{"compound": "monoclinic HfO2", "system": "Li_i center, at the defect's most favorable μ limit", "method": "r2SCAN with HSE06 band edges", "remark": "further charges may be stable", "defect formation enthalpy with the Fermi energy at midgap [eV]": -0.41}